| formula | symmetry | method | surface energy [J/m²] |
|---|---|---|---|
| triclinic LiHgZnInSe2S2(11-1) surface | P1 | r2SCAN+rVV10 | 0.60 |